First-principles data

[r2SCAN + spin-orbit coupling] MgSn2O3 [Pnma], mobile electrons: maximum power factor per unit relaxation time (PF/τ) for Seebeck magnitudes ≥ 100 μV/K at room temperature = 5.8 ×10¹⁰ W/(m K² s), maximum power factor per unit relaxation time (PF/τ) for Seebeck magnitudes ≥ 100 μV/K at 600 K = 26 ×10¹⁰ W/(m K² s)
[HSE06 + spin-orbit coupling] YAgSe2 [P-421m], mobile electrons: maximum power factor per unit relaxation time (PF/τ) for Seebeck magnitudes ≥ 100 μV/K at room temperature = 2.5 ×10¹⁰ W/(m K² s), maximum power factor per unit relaxation time (PF/τ) for Seebeck magnitudes ≥ 100 μV/K at 600 K = 29 ×10¹⁰ W/(m K² s)
[r2SCAN + spin-orbit coupling] BaMg4Si3 [P4/mmm], valence-band holes (remark: The undoped crystal's own electrons and holes change the coefficient by 10 μV/K or more up to 10²¹ per cm³ at 300 K, up to 10²¹ at 600 K and up to 10²¹ at 900 K, and the second set's often at heavier doping and lower temperature too. Those values hang on the overlap, and on giving electrons and holes the same relaxation time. r2SCAN can close a real gap. HSE06 gives these bands no gap): (S²σ/τ)_max at room temperature = 20 ×10¹⁰ W/(m K² s), (S²σ/τ)_max at T = 600 K = 45 ×10¹⁰ W/(m K² s), (S²σ/τ)_max at T = 900 K = 57 ×10¹⁰ W/(m K² s)
[HSE06 + spin-orbit coupling] Al5P3S3 [Pmm2], mobile electrons: (S²σ/τ)_max at room temperature = 7.2 ×10¹⁰ W/(m K² s), (S²σ/τ)_max at T = 600 K = 22 ×10¹⁰ W/(m K² s), (S²σ/τ)_max at T = 900 K = 38 ×10¹⁰ W/(m K² s)
[r2SCAN + spin-orbit coupling] Al2Te5 [I4/m], mobile electrons: (S²σ/τ)_max at room temperature = 15 ×10¹⁰ W/(m K² s), (S²σ/τ)_max at T = 600 K = 40 ×10¹⁰ W/(m K² s), (S²σ/τ)_max at T = 900 K = 59 ×10¹⁰ W/(m K² s)
[r2SCAN + spin-orbit coupling] caesium hexafluorohafnate [P-3m1], mobile electrons: (S²σ/τ)_max at room temperature = 3.6 ×10¹⁰ W/(m K² s), (S²σ/τ)_max at T = 600 K = 7.9 ×10¹⁰ W/(m K² s), (S²σ/τ)_max at T = 900 K = 9.4 ×10¹⁰ W/(m K² s)
[r2SCAN + spin-orbit coupling] scandium orthotantalate [C2/c], mobile electrons: maximum power factor per unit relaxation time (PF/τ) for Seebeck magnitudes ≥ 100 μV/K at room temperature = 13 ×10¹⁰ W/(m K² s)
[HSE06 + spin-orbit coupling] Zn4TeSe2S [I-42m], valence-band holes: (S²σ/τ)_max at room temperature = 6.9 ×10¹⁰ W/(m K² s), (S²σ/τ)_max at T = 600 K = 22 ×10¹⁰ W/(m K² s), (S²σ/τ)_max at T = 900 K = 42 ×10¹⁰ W/(m K² s)
[HSE06 + spin-orbit coupling] Ca2ZnF6 [P21/c], valence-band holes (remark: The holes are so heavy that they may hop rather than move in bands, which the calculation assumes): (S²σ/τ)_max at room temperature = 4.0 ×10¹⁰ W/(m K² s), (S²σ/τ)_max at T = 600 K = 2.9 ×10¹⁰ W/(m K² s), (S²σ/τ)_max at T = 900 K = 2.9 ×10¹⁰ W/(m K² s)
[r2SCAN + spin-orbit coupling] trilithium heptaphosphide [P212121], mobile electrons: (S²σ/τ)_max at room temperature = 14 ×10¹⁰ W/(m K² s), (S²σ/τ)_max at T = 600 K = 20 ×10¹⁰ W/(m K² s), (S²σ/τ)_max at T = 900 K = 22 ×10¹⁰ W/(m K² s)
[HSE06 + spin-orbit coupling] Ba3PdAl10O20 [C2/m], valence-band holes: (S²σ/τ)_max at room temperature = 6.6 ×10¹⁰ W/(m K² s), (S²σ/τ)_max at T = 600 K = 9.3 ×10¹⁰ W/(m K² s), (S²σ/τ)_max at T = 900 K = 11 ×10¹⁰ W/(m K² s)
[HSE06 + spin-orbit coupling] CsPbBr3 [P4/mbm], electrons: (S²σ/τ)_max at room temperature = 1.8 ×10¹⁰ W/(m K² s), (S²σ/τ)_max at T = 600 K = 5.2 ×10¹⁰ W/(m K² s), (S²σ/τ)_max at T = 900 K = 11 ×10¹⁰ W/(m K² s)
[r2SCAN + spin-orbit coupling] Ba5Sn3 [I4/mcm], mobile electrons (remark: The undoped crystal's own electrons and holes change the coefficient by 10 μV/K or more up to 10²⁰ per cm³ at 300 K, up to 10²¹ at 600 K and up to 10²¹ at 900 K, and the second set's often at heavier doping and lower temperature too. Those values, of which some even have their sign reversed, hang on the overlap, and on giving electrons and holes the same relaxation time. r2SCAN can close a real gap. HSE06 gives these bands no gap): (S²σ/τ)_max at room temperature = 4.0 ×10¹⁰ W/(m K² s), (S²σ/τ)_max at T = 600 K = 5.6 ×10¹⁰ W/(m K² s)
[HSE06 + spin-orbit coupling] AgGaTeSe [I212121], mobile electrons: (S²σ/τ)_max at room temperature = 1.3 ×10¹⁰ W/(m K² s), (S²σ/τ)_max at T = 600 K = 3.5 ×10¹⁰ W/(m K² s), (S²σ/τ)_max at T = 900 K = 6.8 ×10¹⁰ W/(m K² s)
[HSE06 + spin-orbit coupling] HgC4N2H4Br2 [C2/m], valence-band holes: (S²σ/τ)_max at room temperature = 20 ×10¹⁰ W/(m K² s), (S²σ/τ)_max at T = 600 K = 31 ×10¹⁰ W/(m K² s), (S²σ/τ)_max at T = 900 K = 38 ×10¹⁰ W/(m K² s)
[r2SCAN + spin-orbit coupling] GeAsSe [Pnna], valence-band holes: (S²σ/τ)_max at room temperature = 17 ×10¹⁰ W/(m K² s), (S²σ/τ)_max at T = 600 K = 22 ×10¹⁰ W/(m K² s), (S²σ/τ)_max at T = 900 K = 24 ×10¹⁰ W/(m K² s)
[r2SCAN + spin-orbit coupling] BeZnGe2As4 [I-4], mobile electrons (remark: The undoped crystal's own electrons and holes change the coefficient by 10 μV/K or more up to 10¹⁸ per cm³ at 900 K, and the second set's often at heavier doping and lower temperature too. Those values hang on the gap, and on giving electrons and holes the same relaxation time. r2SCAN usually makes a gap too narrow. HSE06 gives these bands a gap of 1.20 eV): maximum power factor per unit relaxation time (PF/τ) for Seebeck magnitudes ≥ 100 μV/K at room temperature = 4.6 ×10¹⁰ W/(m K² s), maximum power factor per unit relaxation time (PF/τ) for Seebeck magnitudes ≥ 100 μV/K at 600 K = 51 ×10¹⁰ W/(m K² s)
[HSE06 + spin-orbit coupling] Cu2MgSiTeSe3 [Cm], holes: (S²σ/τ)_max at room temperature = 15 ×10¹⁰ W/(m K² s), (S²σ/τ)_max at T = 600 K = 40 ×10¹⁰ W/(m K² s), (S²σ/τ)_max at T = 900 K = 63 ×10¹⁰ W/(m K² s)
[r2SCAN + spin-orbit coupling] Ba2CuO2F [R-3m], valence-band holes (remark: The holes are so heavy that they may hop rather than move in bands, which the calculation assumes): (S²σ/τ)_max at room temperature = 12 ×10¹⁰ W/(m K² s), (S²σ/τ)_max at T = 600 K = 13 ×10¹⁰ W/(m K² s), (S²σ/τ)_max at T = 900 K = 12 ×10¹⁰ W/(m K² s)
[r2SCAN + spin-orbit coupling] BiSe2 [C2/m], electrons (remark: The undoped crystal's own electrons and holes change the coefficient by 10 μV/K or more up to 10¹⁸ per cm³ at 600 K and up to 10¹⁹ at 900 K, and the second set's often at heavier doping and lower temperature too. Those values hang on the gap, and on giving electrons and holes the same relaxation time. r2SCAN usually makes a gap too narrow. HSE06 gives these bands a gap of 0.70 eV): (S²σ/τ)_max at room temperature = 9.1 ×10¹⁰ W/(m K² s), (S²σ/τ)_max at T = 600 K = 22 ×10¹⁰ W/(m K² s), (S²σ/τ)_max at T = 900 K = 31 ×10¹⁰ W/(m K² s)
[r2SCAN + spin-orbit coupling] Ca2Ga2Se2S3 [P-3m1], holes: (S²σ/τ)_max at room temperature = 5.5 ×10¹⁰ W/(m K² s), (S²σ/τ)_max at T = 600 K = 13 ×10¹⁰ W/(m K² s), (S²σ/τ)_max at T = 900 K = 19 ×10¹⁰ W/(m K² s)
[HSE06 + spin-orbit coupling] Hf2ZrPt4Sb4 [I-42m], mobile electrons: maximum power factor per unit relaxation time (PF/τ) for Seebeck magnitudes ≥ 100 μV/K at room temperature = 15 ×10¹⁰ W/(m K² s)
[HSE06 + spin-orbit coupling] AgInGeTe4 [I-4], valence-band holes: (S²σ/τ)_max at room temperature = 5.5 ×10¹⁰ W/(m K² s), (S²σ/τ)_max at T = 600 K = 18 ×10¹⁰ W/(m K² s), (S²σ/τ)_max at T = 900 K = 35 ×10¹⁰ W/(m K² s)
[r2SCAN + spin-orbit coupling] AgZn2AlSe4 [I-42m], mobile electrons: (S²σ/τ)_max at room temperature = 1.5 ×10¹⁰ W/(m K² s), (S²σ/τ)_max at T = 600 K = 4.1 ×10¹⁰ W/(m K² s), (S²σ/τ)_max at T = 900 K = 7.4 ×10¹⁰ W/(m K² s)